First-principles data

[r2SCAN+rVV10] KPt2Se3 [R-3m]: K_0 = 35 GPa
[r²SCAN] LaMg2Bi2 [P-3m1], (11-21) surface: γ_surf = 0.46 J m-2
[r2SCAN+rVV10] Rb2GeOTeSe [C2/m]: E_hull = 63 meV atom⁻¹, cohesive energy = 3.53 eV/atom, mass density = 4.01 g/cm^3, E_form (SOC) = -1.232 eV/atom
[r²SCAN] Fr₂TlInCl₆ [Fm-3m]: low-frequency dielectric constant = 11.7
[r²SCAN] BaSnZrTiO6 [P4mm]: calculated lowest direct bandgap = 2.356 eV
[r²SCAN] HfRhZn₁₁ [C2/m]: 5d orbital population per Hf atom (occupied states) = 3.7, occupied Hf 5d band center relative to the Fermi level = -2.08 eV, 4d orbital population per Rh atom (occupied states) = 8.8, occupied Rh 4d band center relative to the Fermi level = -2.69 eV, 3d orbital population per Zn atom (occupied states) = 10, occupied Zn 3d band center relative to the Fermi level = -7.74 eV
[r2SCAN+SOC] InAl₃Te₄ [P6₃mc] (remark: The undoped crystal's own electrons and holes change the coefficient by 10 μV/K or more up to 10¹⁸ per cm³ at 900 K, and the second set's often at heavier doping and lower temperature too. Those values hang on the gap, and on giving electrons and holes the same relaxation time. r2SCAN usually makes a gap too narrow. HSE06 gives these bands a gap of 1.27 eV): intrinsic carrier concentration at 600 K = 4.2e+15 cm^-3, intrinsic carrier concentration at 900 K = 2.1e+17 cm^-3
[r²SCAN] HoB₂C₂ [P4/mbm]: ħω_p (intraband, unscreened) = 5.32 eV, lowest plasmon energy = 1.70 eV, width of the transparent region above the plasmon frequency = 0.00 eV, fraction of incident sunlight absorbed by an opaque specimen = 47 %, light transmittance τ_v of a 10 nm layer = 65 %, width of the energy range where the principal components of Re ε differ in sign = 0.14 eV
[r2SCAN+rVV10] Rb₃NdTm₂Se₆ [C2/m]: m_e* = 0.52 m₀
[rev-vdW-DF2] HfSe₃ [Pbcn]: energy barrier for interlayer sliding = 0.19 meV/Å^2, barrier height for layer gliding (at the higher-barrier gap where there are two) = 0.19 meV/Å^2
[r2SCAN+D3(BJ)] InAl₄GaN₆ [Cm]: low-frequency dielectric constant = 9.1
[r²SCAN] LaGeS₃ [P2₁/c]: Fröhlich polaron constant α of conduction electrons = 2.36, polaron binding energy for electrons = 71 meV, polaron mass for electrons = 2.1 m₀, hole polaron coupling constant (Froehlich alpha) = 2.18, E_b (hole polaron) = 65 meV, hole polaron effective mass = 1.7 m₀
[r²SCAN] YCuZn [C2/m]: atomic volume = 18.5 A^3/atom
[rVV10] SiP, ultrathin sheet, 2L, parallel, top-layer P over bottom-layer Si: binding energy per unit area between the two layers = 0.358 J m-2
[HSE06+SOC] Hg0.6875Cd0.3125Te/Zn0.25Cd0.625Mg0.125Te on CdTe(001): conduction band offset E_c(Zn₀.₂₅Cd₀.₆₂₅Mg₀.₁₂₅Te) − E_c(Hg₀.₆₈₇₅Cd₀.₃₁₂₅Te) = 0.982 eV, valence band offset E_v(Hg₀.₆₈₇₅Cd₀.₃₁₂₅Te) − E_v(Zn₀.₂₅Cd₀.₆₂₅Mg₀.₁₂₅Te) = 0.368 eV, calculated bandgap of Hg₀.₆₈₇₅Cd₀.₃₁₂₅Te = 0.105 eV, calculated bandgap of Zn₀.₂₅Cd₀.₆₂₅Mg₀.₁₂₅Te = 1.45 eV
[HSE06] TlCeIn₂Br₆ [R3]: calculated smallest direct gap = 3.96 eV
[HSE06] TbMoO₄Cl [C2/m] (remark: 4f moments left out): magnetic moment per atom = 0.00 μB/atom
[r2SCAN50] FrRb2Au3Bi2 [R-3m]: calculated maximum gap around the Fermi energy = 3.550 eV, calculated E_LUMO − E_HOMO = 3.550 eV
[r2SCAN with HSE06 band edges] matlockite-type SrClF [P4/nmm] (remark: only lower bounds): p-type doping limit above the VBM = 0.56 eV, n-type Fermi-level limit below the conduction band edge = 0.09 eV
[LDA] SO₂ [Pmc2₁]: calculated band gap E_g = 4.36 eV
[LDA] Mg₂C₃ [C2/m], ε_[001] = +1.2%, uniaxial (remark: without LO-TO splitting): highest-frequency Γ mode without LO–TO splitting = 1752 cm^-1
[r2SCAN+rVV10] Cs2MgZnP2 [Ibam]: in-plane electron effective mass = 0.29 m₀, electron DOS effective mass = 0.45 m₀, N_c at 300 K = 7.6e+18 cm^-3, splitting between the lowest and second-lowest conduction bands = 0.83 eV, hole mass = 0.78 m₀, hole effective mass parallel to the layers = 0.53 m₀
[r2SCAN+U] Sr₄CrTa₃O₁₂ [Im-3m]: Cr atomic magnetic moment μ(Cr) = 2.26 μ_B, Ta atomic magnetic moment μ(Ta) = -0.23 μ_B
[PET-MAD-S 1.6 (machine-learned potential)] Pd₈Zn [I4/mmm] (remark: without LO-TO splitting): highest-frequency Γ mode without LO–TO splitting = 202 cm^-1